DFT results

DFT-PBEsol predicts that CaRhFeGe₂ (space group I4̄m2, No. 119) has a cell volume V (10 atoms) of 169.3 Å³.
DFT-r2SCAN gives TiWO₅ (space group P4/n, No. 85) a unit cell volume (Z = 2) of 188.3 Å³ and a volume per atom of 13.45 Å³.
HSE06+D3(BJ) gives CuH₂N (space group P4̄2₁m, No. 113) (remark: doubtful: it relaxed to a cell whose proportions differ from the given one's by over 8%) a cell volume (Z = 2) of 57.20 Å³ and a volume per atom of 7.150 Å³.
PET-OMat-S (machine-learned potential) predicts that WNi₄ (space group C2/m, No. 12) (remark: doubtful) has a unit cell volume (Z = 2) of 121.5 Å³.
DFT-PBEsol gives TiSnS₄ (space group Imma, No. 74) a cell volume V (Z = 4) of 507.6 Å³.
r2SCAN+U predicts that Mg2FeSnO6 (space group R3) has a unit-cell volume (hexagonal axes) of 637.8 Å³, a number of formula units Z of 6 and a volume per atom of 10.63 Å³.
DFT-r2SCAN gives Mo5PtGe2 (space group I4/mcm) a cell volume V (Z = 4) of 491.2 Å³.
SevenNet-l3i5 (machine-learned potential) predicts that BaPbZr2O6 (space group Pmm2) has a cell volume of 153.7 Å³ and a number of atoms in the cell of 10.
r2SCAN+rVV10 predicts that Ta₂SiO₇ (space group P2/c, No. 13) has a unit cell volume (20 atoms) of 237.8 Å³.
DFT-HSE06 predicts that ZnSb₂O₆ (space group P4₂/mnm, No. 136) has a cell volume V of 203.2 Å³ and a number of atoms in the cell of 18.
DFT-PBEsol predicts that Cu₄LiAl (space group C2/m, No. 12) has a unit cell volume of 143.0 Å³, a number of formula units Z of 2 and a volume per atom of 11.91 Å³.
DFT-PBEsol gives KNa₂As (space group Pmmn, No. 59) a volume of the unit cell of 234.4 Å³ and a number of atoms in the cell of 8.
MS-B86bl gives Hf₂Ti₂P₅ (space group C2/m, No. 12) a unit cell volume of 327.1 Å³ and a number of atoms in the cell of 18.
DFT-r2SCAN gives ZrPdZn₂ (space group Cmcm, No. 63) a unit-cell volume of 262.7 Å³, a number of formula units Z of 4 and a volume per atom of 16.42 Å³.
DFT-PBEsol gives LaCo₂Ge₂ (space group I4/mmm, No. 139) a volume of the unit cell (10 atoms) of 164.9 Å³.
DFT-r2SCAN gives SrCr₃O₄ (space group Pm3̄n, No. 223) a volume of the unit cell (Z = 2) of 198.2 Å³.
r2SCAN+U predicts that PtAu2CrO6 (space group Imma) has a unit cell volume (Z = 4) of 466.0 Å³.
PBE+D3(BJ) predicts that SnPtTe₄ (space group P3m1, No. 156) has a unit cell volume (Z = 1) of 165.9 Å³.
DFT-PBE gives HfZrTiSiO8 (space group I-4m2) a unit cell volume of 282.6 Å³, a number of formula units Z of 2 and a volume per atom of 11.78 Å³.
DFT-PBEsol predicts that MoAl (space group P4/mmm, No. 123) has a unit-cell volume (2 atoms) of 29.96 Å³ and a volume per atom of 14.98 Å³.
SevenNet-l3i5+D3(BJ) (machine-learned potential) gives Mg₃HgZn₂O₆ (space group P1, No. 1) a cell volume V (Z = 1) of 155.0 Å³.
DFT-PBEsol gives RuPd₂Ni₃GeSi₂ (space group Amm2, No. 38) a volume of the unit cell of 224.1 Å³ and a number of atoms in the cell of 18.
r2SCAN+rVV10 gives WOI₂ (space group P1̄, No. 2) a cell volume V of 1390 Å³, a number of atoms in the cell of 48 and a volume per atom of 28.96 Å³.
DFT-PBEsol predicts that PbZn₂O₃ (space group Immm, No. 71) has a volume of the conventional unit cell of 149.5 Å³ and a number of atoms in the cell of 12.